Computed values

monoclinic FePbP2O7 in P21/c, calculated at 600 K
functional: r2SCAN+U
median mean free path Λ of thermal energy carriers: 5.5 nm
median v_g of heat-carrying phonons: 1.9 km s⁻¹
median relaxation time of heat-carrying phonons: 2.8 ps

tetragonal AuMgSr in P4/nmm
functional: DFT (r2SCAN)
unscreened Drude plasma frequency ħω_p: 4.81 eV
lowest of the three principal unscreened plasma energies: 3.35 eV
position of the lowest plasmon resonance: 4.14 eV
optical transparency window width ΔE above the plasmon: 0.00 eV
quasi-static Q_LSPR (−ε_1/ε_2) at 633 nm: 0.84
solar absorptance at zero transmittance: 31 %

(001)-oriented tetragonal Ir3Si surface in I4/mcm, outermost layer 2 Ir, subsurface IrSi
functional: DFT (r2SCAN)
work function Φ: 5.24 eV

tetragonal GaAg2BaTe4 in I-42m
functional: r2SCAN+rVV10
real permittivity ε′ at 633 nm: 8.6
imaginary permittivity ε″ at 633 nm: 3.1

monoclinic magnesium germanium nitride in Cm, magnesium antisite on the germanium site (MgGe), Wyckoff position 2a (0.75, 0, 0.27)
functional: r2SCAN with HSE06 band edges
remark: further charges may be stable
free-to-bound emission linewidth at 300 K (electron capture in charge state -1): 0.48 eV

cubic Cs3TeO4F in P-43m
functional: r2SCAN+rVV10
energy offset between the first and second valence bands: 0.00 eV

cubic SnPd2Ho in Fm-3m
functional: DFT (r2SCAN)
lightness (L*): 78
CIELAB a*: -7
CIE b*: 29
CIELAB chroma C*: 30

orthorhombic Ti3BO in Cmcm
functional: DFT (r2SCAN)
bulk modulus: 206 GPa

KZn(HPO4)(H2PO4)·H2O in P-1, (100) surface, ending in H over O (out of HO2), HO (out of HO2) and HO, from the bulk band edges
functional: DFT (r2SCAN)
VBM depth below vacuum: 7.99 eV

tetragonal SnCd2S4 in I-4
functional: r2SCAN+rVV10
mean atoms-in-molecules (AIM) charge on Cd: 0.91 e
mean atoms-in-molecules (AIM) charge on Sn: 1.58 e
mean atoms-in-molecules (AIM) charge on S: -0.85 e

orthorhombic dibarium titanate in Pnma
functional: r2SCANh
computed band-gap energy: 3.29 eV

tetragonal Bi4InAu3Ba2 in P-4m2
functional: r2SCAN+rVV10
small-sphere absorption in water over the 400–700 nm range: 16 μm²/μm³
small-sphere absorption in water over the 700–1350 nm range: 5.4 μm²/μm³

Fm-3m LaTe (100) on Cc Ga2Se3 (010)
functional: r2SCAN+rVV10
minimum distance across the interface d_min: 2.96 Å
interface dipole potential: -1.45 eV

Cd2ScNbO6 in P21/c
functional: DFT (r2SCAN)
formation energy relative to the convex hull: 5 meV atom⁻¹
atomisation energy per atom: 5.48 eV atom⁻¹
crystal density: 6.37 g cm⁻³

PtInF6 in C2/m
functional: r2SCAN+rVV10 shifted to the HSE06 gap
direct absorption edge (α = 1 μm⁻¹): 4.18 eV
computed absorption onset energy minus bandgap: 1.36 eV
direct absorption edge (α = 10 μm⁻¹): 4.43 eV
α_direct at λ = 589 nm: 0.00 per μm
ideal solar cell efficiency for a 0.5 μm thick absorber with direct absorption only: 0.6 %

triclinic RuCu2AgF8 in P-1
functional: r2SCAN+U
mean Ag Bader volume: 19.0 Å^3
mean Cu Bader volume: 10.3 Å^3
mean Ru Bader volume: 11.9 Å^3
mean F Bader volume: 13.1 Å^3

hexagonal MoWS4 in P-6m2
functional: PBEsol+DMFT
long-time d-shell moment in the paramagnet (maximum over sites): 0.000 μ_B
maximum short-time (τ = 0) d-shell moment: 1.725 μ_B

hexagonal vanadium(II) selenide in P63/mmc, under biaxial strain of -2.4% in the (0001) plane
functional: hybrid DFT (HSE06)
remark: not the ground state
lowest zone-centre optic mode frequency (negative when imaginary): 161.4 cm⁻¹

Bi6FeNb3O18 in P1
functional: r2SCAN+U and HSE06
ion-clamped dielectric constant: 5.54
lattice contribution to the permittivity ε_latt: 54.5
refractive index: 2.35
birefringence δ: 0.075
sub-gap reflectivity R: 0.163
electronic polarizability volume: 55.1 Å³ per formula unit

monoclinic HfThSi2O8 in C2/c
functional: DFT (r2SCAN)
bulk modulus: 202 GPa

orthorhombic BeMgTe2 in Pmn21
functional: r2SCAN and r2SCAN+rVV10
remark: signs depend on the cell's orientation
lattice contribution to the linear electro-optic coefficient r23: 0.34 pm/V
lattice contribution to the linear electro-optic coefficient r42: 0.58 pm/V
lattice contribution to the linear electro-optic coefficient r33: -0.38 pm/V
lattice contribution to the linear electro-optic coefficient r13: -0.86 pm/V
lattice contribution to the linear electro-optic coefficient r51: -0.86 pm/V

tetragonal AuIrBa4 in I4/mcm
functional: DFT (r2SCAN)
mean atoms-in-molecules (AIM) charge on Ba: 0.99 e
mean atoms-in-molecules (AIM) charge on Ir: -2.22 e
mean atoms-in-molecules (AIM) charge on Au: -1.76 e

Ac2BiHO in I-4m2
functional: DFT (r2SCAN)
EFG V_zz (O): -0.37 ×10²¹ V/m²
asymmetry parameter η of the O EFG tensor: 0.00
magnitude of the O quadrupole coupling constant: 0.230 MHz
highest nuclear quadrupole resonance frequency of oxygen: 0.069 MHz
EFG V_zz (H): -0.05 ×10²¹ V/m²
asymmetry parameter η of the H EFG tensor: 0.00

C2H5NS in P21/c
functional: r2SCAN+rVV10
mean atoms-in-molecules (AIM) charge on C: 0.15 e
mean atoms-in-molecules (AIM) charge on H: 0.22 e
mean atoms-in-molecules (AIM) charge on N: -1.31 e
mean atoms-in-molecules (AIM) charge on S: -0.11 e